We ran DFT (r2SCAN) on tetragonal MgCs2H4 in I4/mmm (at 300 kelvin) and found that its κL is 4.8 W m⁻¹ K⁻¹, its isotopically pure κph is 4.9 W m⁻¹ K⁻¹, its lattice thermal conductivity at a grain size of 100 nm is 3.2 W m⁻¹ K⁻¹, its phonon thermal diffusivity is 3.6 mm²/s, its isochoric volumetric heat capacity is 1.33 MJ/(m³ K) and its heat-capacity-weighted relative anharmonic linewidth (% of phonon frequency) is 5.3.
When rhombohedral GeP2S6 in R3 is calculated with hybrid DFT (HSE06), the Nv*K* for holes (HSE06) is 10.0, the minimum effective mass of holes over all directions at the HSE06 level is 1.42 m₀, the largest eigenvalue of the HSE06 hole effective mass tensor is 4.41 m₀, the minimum vertical separation between the two highest valence bands near the VBM (HSE06) is 0.02 eV, the assured Nv*K* for holes (HSE06) is 7.2 and the assured HSE06 hole DOS effective mass is 6.63 m₀.
We ran DD-RSH-CAM on lanthanum substituting for yttrium in cubic yttrium(III) carbonate (Y2(CO3)3) in I213 and found that its charge-state transition level (0/2-) referenced to the VBM is 8.95 eV, its charge-state transition level (0/2-) under the CBM is 1.50 eV, its charge-state transition level (2-/3-) referenced to the VBM is 9.13 eV, its charge-state transition level (2-/3-) under the CBM is 1.32 eV, its charge-state transition level (3-/4-) referenced to the VBM is 10.06 eV and its charge-state transition level (3-/4-) under the CBM is 0.39 eV.
We ran DFT (r2SCAN) on tetragonal RhZr10Sb5 in I422 and found that its unscreened Drude plasma energy is 2.13 eV, its lowest bare plasma energy over all polarisations is 1.40 eV, its lowest plasmon excitation energy is 17.20 eV, its plasmonic quality factor −ε1/ε2 at 633 nm is 0.18, its opaque-surface solar absorptance α_sol is 44 % and its VLT (10 nm film) is 35 %.
When rhombohedral Ga3Pt3Sc in R-3 is calculated with DFT (r2SCAN), the K0 is 151 GPa.
When defect chalcopyrite zinc gallium sulfide is calculated with HSE06+D3, the computed Eg is 3.69 eV.
When electrons in CdCN2 in R-3m is calculated with HSE06 + spin-orbit coupling, the 600 K Seebeck coefficient when doped to 1e+18 carriers per cubic centimeter is -649 μV K⁻¹, the 600 K Seebeck coefficient when doped to 1e+19 carriers per cubic centimeter is -451 μV K⁻¹, the 600 K Seebeck coefficient when doped to 1e+20 carriers per cubic centimeter is -259 μV K⁻¹ and the 600 K Seebeck coefficient when doped to 1e+21 carriers per cubic centimeter is -99 μV K⁻¹.
When monoclinic Zn2Ag4F9 in C2/c is calculated with DFT (r2SCAN), the magnetization M is 0.07 μB/atom.
When Sc4Bi3 in I-43d is calculated with DFT (r2SCAN), the Curie point temperature is 599 K, the magnetic transition temperature from mean-field theory (MFT) is 794 K, the ΘCW is 794 K and the spin-wave bandwidth is 886 meV.
We ran PET-OMat-S+D3(BJ) (machine-learned potential) on monoclinic SbO2F in Cc (remark: without LO-TO splitting) and found that its maximum zone-center phonon frequency (no LO-TO splitting) is 850 1/cm.
We ran hybrid DFT (HSE06) on rhombohedral Au3K2RbAs2 in R-3m and found that its computed Eg is 1.44 eV.
We ran DFT-LDA on Mo2RhCu in P4/mmm and found that its computed Eg is 0.00 eV.
When non-crystalline Zn0.61Ge0.3W0.09O1.48 is calculated with DFT (r2SCAN) (remark: a learned potential made the glass), the static relative permittivity is 11.7.
We ran r²SCAN+U shifted to the HSE06 gap on tetragonal VCoMg30O32 in P4/mmm and found that its computed absorption onset relative to the band gap is 0.02 eV, its direct absorption onset at α = 10 μm⁻¹ is 2.49 eV, its direct optical absorption coefficient α at λ = 589 nm is 0.00 per μm and its ideal solar cell efficiency for a 0.5 μm thick absorber with direct absorption only is 3.4 %.
We ran DFT (r2SCAN) on Ta8AlGaGe2 in P422 (+2.4% biaxial strain in the (001) plane) and found that its density of states within about 0.4 eV of the Fermi energy is 0.564 states/eV per atom, its E_strain is 23.08 meV/atom and its avg. in-plane stress (+ = tension) is 8.924 GPa.
We ran rVV10 on monoclinic Pt2MoSe4Te2 in C2/m (remark: without LO-TO splitting) and found that its maximum zone-center phonon frequency (no LO-TO splitting) is 192 1/cm.
We ran hybrid DFT (HSE06) on triclinic UCr3Na4O14 in P-1 and found that its computed minimum direct band gap is 3.90 eV.
We ran DFT (PBEsol) on trigonal Zn2Cd3MgO6 in P3m1 and found that its G_VRH is 23.85 GPa, its VRH Young's modulus is 66.87 GPa, its single-crystal elastic constant C11 is 142.4 GPa, its single-crystal elastic constant C12 is 90.32 GPa, its single-crystal elastic constant C13 is 96.86 GPa and its single-crystal elastic constant C33 is 183.2 GPa.
When TaC(100) on TiW(100) [bcc (100)] is calculated with r²SCAN+rVV10, the work of separation is 5.20 J m-2, the closest atomic contact across the interface is 2.05 Å and the work function of TaC minus that of TiW is -0.226 eV.
We ran DFT (r2SCAN) on orthorhombic AlY in Cmcm and found that its net magnetization is 0.065 T and its spin polarization ratio at the Fermi level is 29 %.
We ran SCAN on B2 caesium iodide and found that its single-crystal elastic constant C33 is 25.3 GPa, its single-crystal elastic constant C44 is 7.0 GPa and its single-crystal elastic constant C66 is 7.0 GPa. Measurements on it find a C44 of 6.2 GPa (cesium chloride, single crystal).
When tetragonal Ga4Rh5Mn in P4/mmm is calculated with DFT (r2SCAN), the stiffness matrix element C11 is 317 GPa, the stiffness matrix element C12 is 151 GPa, the stiffness matrix element C13 is 144 GPa, the stiffness matrix element C33 is 315 GPa, the stiffness matrix element C44 is 91.3 GPa and the stiffness matrix element C66 is 98.0 GPa.
When monoclinic NpHo2Rb2Se6 in C2/m is calculated with r²SCAN+rVV10, the largest sphere-integrated spin magnetic moment (4f moments omitted) is 3.05 μ_B.
When Pu(TeO3)2 in P21/c is calculated with DFT (r2SCAN), the nearest-neighbour Te–O distance is 1.87 Å and the nearest-neighbour Pu–O distance is 2.22 Å.